Simulation summary

* SrBi4Fe4TiO15 [Cm]: r2SCAN+U theoretical band gap 2.80 eV
* NiRh₄Ir₅ [P4/mmm, #123]: r2SCAN interband ε2 (3 eV) 15, interband ε2 (5 eV) 4.3